DFT results

Task: estimate the r²SCAN result for rhombohedral KSbSe2 [R-3m].
Answer: lowest optical phonon frequency at Γ (imaginary shown as negative) 45.09 cm⁻¹

Task: estimate the PBE0 result for tetragonal ordered Mg0.25Cd0.25Hg0.5Se [I-42m] (uniaxially strained by -0.8% along [100]).
Answer: lowest optical phonon frequency at Γ (imaginary shown as negative) 26.33 cm⁻¹

Q: What does GGA-PBEsol give for trigonal CNV4 [P-3m1]?
A: The lowest optical phonon frequency at Γ (imaginary shown as negative) is 102.4 cm⁻¹, the ρph(300 K) in the ab plane is 19.57 μΩ-cm, the phonon-limited electrical resistivity ρc at room temperature is 17.41 μΩ-cm, the electron-phonon interaction constant lambda is 0.313 and the electron mean free path λ (300 K) is 6.460 nm.

Task: estimate the SevenNet-0 (machine-learned potential) result for cubic Au5Y [F-43m].
Answer: lowest optical phonon frequency at Γ (imaginary shown as negative) -34.21 cm⁻¹

Q: What does r²SCAN give for orthorhombic HgP2 [Pna21] (uniaxially strained by +0.75% along [001])?
A: The lowest optical phonon frequency at Γ (imaginary shown as negative) is 41.43 cm⁻¹, the relative permittivity εr (electronic contribution, averaged over directions) is 11.65 and the directionally averaged long-wavelength refractive index is 3.413.

Task: estimate the PET-OMAD-S (machine-learned potential) result for monoclinic ordered W0.5Mo0.5Ge0.5Si1.5 [Cm].
Answer: lowest optical phonon frequency at Γ (imaginary shown as negative) 148.7 cm⁻¹

Q: What does GGA-PBEsol give for trigonal Cd2Te3Zn [P3m1] ((0001) biaxial strain, ε∥ = +1%, ε⊥ = 0)?
A: The lowest optical phonon frequency at Γ (imaginary shown as negative) is 27.88 cm⁻¹.

Q: What does SevenNet-0 (machine-learned potential) give for hexagonal Ru3Sb [P63/mmc]?
A: The lowest optical phonon frequency at Γ (imaginary shown as negative) is -91.09 cm⁻¹.

Task: estimate the PET-OMAD-S (machine-learned potential) result for trigonal ordered HgS0.25Se0.25Te0.5 [P3m1] (constrained to the Cd4SSeTe2 lattice).
Answer: lowest optical phonon frequency at Γ (imaginary shown as negative) 10.45 cm⁻¹

Task: estimate the r²SCAN+D4 result for tetragonal CdN2Si [I-42d].
Answer: lowest optical phonon frequency at Γ (imaginary shown as negative) 127.9 cm⁻¹, relative permittivity εr (electronic contribution, averaged over directions) 5.325, directionally averaged long-wavelength refractive index 2.308 and optical birefringence (extraordinary minus ordinary) -0.062

Q: What does GGA-PBEsol give for Sc6AsS5 [C2/m]?
A: The lowest optical phonon frequency at Γ (imaginary shown as negative) is 117.0 cm⁻¹.

Task: estimate the HSE result for tetragonal Mg2Pt3Zr [P4/mmm].
Answer: lowest optical phonon frequency at Γ (imaginary shown as negative) 70.48 cm⁻¹

Q: What does GGA-PBEsol give for monoclinic ordered Cd0.75Zn0.25O [Pm] (sheared by +3.6% between the [001] and [010] axes)?
A: The lowest optical phonon frequency at Γ (imaginary shown as negative) is 46.71 cm⁻¹.

Q: What does optB88-vdW give for rhombohedral Al3La2Pt [R-3m]?
A: The lowest optical phonon frequency at Γ (imaginary shown as negative) is 78.17 cm⁻¹.

Task: estimate the r²SCAN result for monoclinic BrMgS2Sb [C2/m].
Answer: lowest optical phonon frequency at Γ (imaginary shown as negative) 44.34 cm⁻¹

Q: What does HSE give for cubic Ni4ReSc [F-43m]?
A: The lowest optical phonon frequency at Γ (imaginary shown as negative) is 79.23 cm⁻¹.

Q: What does MACE-MPA-0 (machine-learned potential) give for tetragonal Rh3Si [P4/mmm]?
A: The lowest optical phonon frequency at Γ (imaginary shown as negative) is 81.34 cm⁻¹.

Q: What does SevenNet-0+D3(BJ) (machine-learned potential) give for WSSe [R3m] (+1% biaxial strain in the (0001) plane)?
A: The lowest optical phonon frequency at Γ (imaginary shown as negative) is 136.8 cm⁻¹.

Task: estimate the GGA-PBEsol result for Ni3SnN [Pm-3m] (+3% biaxial strain in the (111) plane, other dimensions held).
Answer: lowest optical phonon frequency at Γ (imaginary shown as negative) -68.82 cm⁻¹

Task: estimate the r²SCAN result for Co3In2Ge [Cmmm].
Answer: lowest optical phonon frequency at Γ (imaginary shown as negative) 77.17 cm⁻¹

Task: estimate the SevenNet-l3i5 (machine-learned potential) result for hexagonal CRuVW [P-6m2].
Answer: lowest optical phonon frequency at Γ (imaginary shown as negative) 37.05 cm⁻¹

Task: estimate the GGA-PBEsol result for orthorhombic Br4Cs3Fr [Cmmm] ((010)-plane biaxial strain: -0.75%).
Answer: lowest optical phonon frequency at Γ (imaginary shown as negative) 22.47 cm⁻¹, relative permittivity εr (electronic contribution, averaged over directions) 2.703 and directionally averaged long-wavelength refractive index 1.644

Q: What does HSE give for rhombohedral ordered In0.25Ga0.75P0.5As0.5 [R3m] (sheared by +1.12% between the [0001] and [1-100] axes)?
A: The lowest optical phonon frequency at Γ (imaginary shown as negative) is 46.05 cm⁻¹.

Q: What does GGA-PBEsol give for orthorhombic Au3In [Pmmn] (uniaxial ε_[001] = -3%, ε⊥ = 0)?
A: The lowest optical phonon frequency at Γ (imaginary shown as negative) is 55.52 cm⁻¹.